Calculated properties

With r2SCAN, we obtain for Cu2GaAlSe4 in No. 121 a total spin moment of 0.00 μB/formula unit.
With r2SCAN, we obtain for La4Zn2N in No. 227 (remark: the magnetic order is undecided) a total spin moment of 0.83 μB/formula unit.